Computed values

crystal  symmetry  functional  result
MoTaN₂  P3̄m1  PET-OMAD-S (machine-learned potential)  conventional cell volume (4 atoms) 40.84 Å³
HfTi5N6  C2/m  MACE-MPA-0 (machine-learned potential)  unit cell volume 239.5 Å³; number of atoms in the cell 24; volume per atom 9.981 Å³
double perovskite CrCa₂SbO₆  -  r2SCAN+U+rVV10  conventional cell volume (20 atoms) 227.6 Å³; volume per atom 11.38 Å³
Mg₂SiGeAs₄  I4̄  r²SCAN  volume of the unit cell 384.0 Å³; number of formula units Z 2; volume per atom 24.00 Å³
rock-salt rubidium iodide  -  GGA-PBEsol  unit cell volume 387.9 Å³; number of atoms in the cell 8
In₂ZnGeO₆  P6̄m2  GGA-PBE  conventional cell volume (Z = 1) 124.8 Å³; volume per atom 12.48 Å³
Cr₃NiAg₂O₈  R3̄m  PBE+U  unit cell volume (hexagonal axes, Z = 3) 493.9 Å³
ZnFr₄As₂  R3̄m  optB86b-vdW  unit cell volume (hexagonal axes, 21 atoms) 969.8 Å³
CsCl-type LiAg  Pm-3m  GGA-PBE  conventional cell volume (Z = 1) 32.30 Å³; volume per atom 16.15 Å³
AlGaIn₂O₆  P6̄m2  MACE-MPA-0+D3(BJ) (machine-learned potential)  volume of the conventional unit cell 114.2 Å³; number of atoms in the cell 10
CuPdSiGe₃  R3m  PET-OMat-S (machine-learned potential)  volume of the conventional unit cell (hexagonal axes) 313.1 Å³; number of atoms in the cell 18
Ta3N2  P63/mmc  r²SCAN  conventional cell volume 122.0 Å³; number of formula units Z 2; volume per atom 12.20 Å³
GaInPAs  P3m1  GFN1-xTB (tight binding)  cell volume V 97.56 Å³; number of formula units Z 1
NaAs₃  R3̄m  LDA  unit-cell volume (hexagonal axes) 377.9 Å³; number of formula units Z 3
PtCaO₃  Cmcm  vdW-DF3-opt2  conventional cell volume 229.0 Å³; number of formula units Z 4
GaAlOs₄O₈  F4̄3m  r²SCAN  unit cell volume (56 atoms) 618.5 Å³; volume per atom 11.04 Å³
MgAg2Zn  Fm-3m  GGA-PBEsol  volume of the conventional unit cell 259.5 Å³; number of atoms in the cell 16
SnInI₂Br  Cm  r²SCAN  unit cell volume 815.6 Å³; number of atoms in the cell 20; volume per atom 40.78 Å³
Zr4Ta4Rh  I4/mmm  r2SCAN+SOC  unit cell volume (18 atoms) 346.0 Å³
Ni₃Pt₅Ge₂Si₆  Pm  GGA-PBE  conventional cell volume 233.0 Å³; number of atoms in the cell 16
AuLaSb₂  P4/nmm  r²SCAN  unit cell volume (8 atoms) 211.9 Å³
NbAlSc₂O₇  Cm  SevenNet-l3i5 (machine-learned potential)  unit cell volume 297.0 Å³; number of atoms in the cell 22; volume per atom 13.50 Å³
Ag₃CuO₂  R3̄m  MACE-MPA-0 (machine-learned potential)  unit cell volume (hexagonal axes) 310.2 Å³; number of formula units Z 3; volume per atom 17.24 Å³
Sn₃CuBa  I4mm  SevenNet-l3i5 (machine-learned potential)  cell volume V (10 atoms) 275.5 Å³
Zr6HgZn  Pm-3  r²SCAN  cell volume 170.0 Å³; number of atoms in the cell 8
Y₂La₂N₃F₃  Pm  PET-MAD-S 1.6 (machine-learned potential)  unit cell volume (10 atoms) 168.9 Å³
SiGe  Pmma  PET-OMat-S (machine-learned potential)  unit-cell volume 87.78 Å³; number of atoms in the cell 4
Sr₂FrF₅  I4/mmm  HSE  unit cell volume (16 atoms) 340.6 Å³
Pt₂Co₃Fe₅  P4/mmm  GGA-PBEsol  cell volume V (Z = 1) 119.5 Å³
CuRbSeTe₂  C2/c  MACE-MPA-0 (machine-learned potential)  conventional cell volume 625.2 Å³; number of formula units Z 4
Y₂GaSc₂N₅  I4/mmm  GGA-PBEsol  unit cell volume 246.4 Å³; number of atoms in the cell 20
Re₂ZrSc₄C₇  Cmmm  r2SCAN+rVV10  volume of the unit cell (28 atoms) 340.5 Å³